DFT results

## tetragonal Cu2FeSiS4 (I-42m)
DFT-r2SCAN results
volume: 17.8 Å³ per atom

## tetragonal Zr2CN (P4mm)
DFT (LDA) results
remark: doubtful: it includes the strain energy of another functional's geometry
energy of formation: -1.72 eV per atom

## Be2SnGeAs4 (I-4), Bi on Sn's site
r2SCAN, against HSE06's band edges results
defect's donor level, below the conduction-band bottom: 0.73 eV
defect's acceptor level, above the valence-band top: 1.02 eV
defect's deepest level, from the nearer band edge: 0.58 eV

## KBr(110) [Fm-3m] covered by NiAl(110) [Pm-3m], fit 3
r2SCAN+rVV10 results
shortest distance across: 2.70 Å
interface dipole: 1.26 eV

## triclinic C8H16CuN8Ni (P-1)
r2SCAN+rVV10 results
bulk modulus: 15 GPa

## monoclinic Ba4LaRu3O12 (C2/m)
DFT-r2SCAN results
bulk modulus: 109 GPa

## tetragonal Sc4RuPd3 (P4/mmm), substitutional Ir on the Ru site (IrRu), 1 in every 4 substituted
DFT-r2SCAN results
substitution energy: -0.92 eV

## rhombohedral ZrTe2 (R-3m)
r2SCAN+D3(BJ) results
volume: 32.0 Å³ per atom